r2SCAN+rVV10 gives a tetragonal AgInS2 (110)/cubic Ge (110) stack an ideal work of separation of 1.60 J/m^2, a shortest interatomic distance across the interface of 2.31 Å and a dipole potential step across the interface of 0.264 eV.